Calculated properties

pseudobrookite magnesium dititanate, substitutional Nb impurity at the Ti site (Nb_Ti) by r²SCAN with HSE06 band edges (remark: further charges may be stable) → zero phonon line (hole capture at charge 0) 4.04 eV, relaxation energy (hole capture at charge 0) 0.52 eV, mean phonon energy (hole capture at charge 0) 81 meV, lower bound on the Huang Rhys factor (hole capture at charge 0) 6.5, classical barrier to nonradiative capture (hole capture at charge 0) 5.94 eV, emission peak if radiative (hole capture at charge 0) 3.52 eV
Na3PdIn3O8 (R-3m) by r²SCAN shifted to the HSE06 gap → refractive index at 589 nm (across c) 2.13, refractive index at 589 nm (along c) 1.94
Ti2TaVN6 (P4mm), no spin by r2SCAN → calculated least direct gap 0.12 eV
Na3Am2(BO3)3 (Amm2) by r2SCAN → volume 11.9 Å³/atom
ordered Sn0.5Ge0.5Br4 (F-43m), carriers: electrons by full matrix elements in PBEsol, on HSE06's bands → electron mobility from full matrix elements 77 cm²/(V s)
C16H8Cl2N6NiO4 (P-1) by r²SCAN+rVV10 → hole mass within layers 8.9 m_e, hole density of states mass 5.5 m_e, effective density of valence states at 300 K 3.2e+20 per cm³, distance to the next valence band of its spin 0.11 eV, distance to the valence top of the other spin 0.08 eV
Sr3Mg2Cu2As4 (P-3m1), substitutional Al impurity at the Mg site (Al_Mg) by r²SCAN with HSE06 band edges → transition level above valence band (+1/0) 0.96 eV, transition level below conduction band (+1/0) 0.04 eV
Rh4Sn3Te (Pm) by r2SCAN → energy of formation -0.50 eV/atom
T2-MgAl2C2 (P-3m1), substitutional Sc impurity at the Mg site (Sc_Mg) by r²SCAN with HSE06 band edges (remark: further charges may be stable) → emission width at 300 K (hole capture at charge 0) 0.38 eV
tantalum dioxide (TaO2) (I41/a), n-type carriers by r²SCAN with spin–orbit coupling (remark: The undoped crystal's own electrons and holes change the coefficient by 10 μV/K or more up to 10¹⁹ per cm³ at 600 K and up to 10²⁰ at 900 K, and the second set's often at heavier doping and lower temperature too. Those values hang on the gap, and on giving electrons and holes the same relaxation time. r2SCAN usually makes a gap too narrow. HSE06 gives these bands a gap of 1.07 eV) → highest power factor over relaxation time (with a coefficient of at least 100 microvolt per K, 300 K) 8.6 ×10¹⁰ W/(m K² s)
Ag2MgCr2O8 (Amm2) by HSE06 → calculated least direct gap 2.49 eV, calculated band gap with spin-orbit coupling 2.42 eV
KTcCl6 (R-3m), +1.12% shear strain between [1-100] and [11-20] by PET-MAD-S 1.6 (machine-learned potential) → energy relative to the unstrained cell 0.065 meV/atom, shear stress 0.053 GPa
Ti6Pd5Al (Immm) by r2SCAN → net moment 0.00 μB/atom
Hf10NbAlSb4 (I422) by r2SCAN → states at the Fermi level per eV per atom of its element (Hf 5d) 0.94, states at the Fermi level per eV per atom of its element (Nb 4d) 0.86, states at the Fermi level per eV per atom of its element (Al 3p) 0.28, states at the Fermi level per eV per atom of its element (Sb 5s) 0.018, states at the Fermi level per eV per atom of its element (Sb 5p) 0.11
Sr2ZnO3 (Pnma), Zn vacancy defect (Vac_Zn) by HSE06 (remark: further charges may be stable) → transition level above valence band (+2/0) 0.64 eV, transition level below conduction band (+2/0) 3.65 eV, transition level above valence band (0/-2) 1.10 eV, transition level below conduction band (0/-2) 3.20 eV
Bi3SbO7 (P-1), holes by HSE06 with spin–orbit coupling → Seebeck coefficient at 300 K (doping 1e+18 per cm³) 695 μV/K, Seebeck coefficient at 300 K (doping 1e+19 per cm³) 496 μV/K, Seebeck coefficient at 300 K (doping 1e+20 per cm³) 299 μV/K, Seebeck coefficient at 300 K (doping 1e+21 per cm³) 108 μV/K
RuPdGa2 (Fm-3m), (110) surface, 6.4 Å film by LDA (remark: doubtful) → density of states within about 0.2 eV of the Fermi level 0.576 states/eV per atom
Ba2MgPt4Sb3 (P-4m2), Mössbauer signal from 121Sb nuclei by r2SCAN → mean isomer shift against InSb 1.33 mm/s
Y2PdTe (R-3m) by r²SCAN+rVV10 → electrons per atom (filled shells, Te 5p) 4.6, band centre from the Fermi level (filled shells, Te 5p) -3.66 eV
largely disordered CaTi/Al2O3 stack, interfacial oxygen 2 nm⁻² by r²SCAN with HSE06 band edges (remark: a learned potential made the glass; doubtful) → hole barrier 4.958 eV
Ni6Sn2Si (P-62m) by r2SCAN → electrons per atom (filled shells, Ni 3d) 9.0, band centre from the Fermi level (filled shells, Ni 3d) -1.90 eV, electrons per atom (filled shells, Sn 5s) 1.4, band centre from the Fermi level (filled shells, Sn 5s) -8.35 eV, electrons per atom (filled shells, Sn 5p) 3.0, band centre from the Fermi level (filled shells, Sn 5p) -3.92 eV
anatase TiO2 (I41/amd), interstitial Mo by HSE06 → transition level above valence band (+3/+2) 3.27 eV, transition level below conduction band (+3/+2) 0.40 eV
Hf2CrN3 (Immm) by HSE06 → density of states within about 0.2 eV of the Fermi level 0.173 states/eV per atom, spin polarisation near the Fermi level -11.36 %, largest spin moment on one atom 2.968 μB
Pd7AuGe2 (I4/mmm) by r2SCAN → volume 16.0 Å³/atom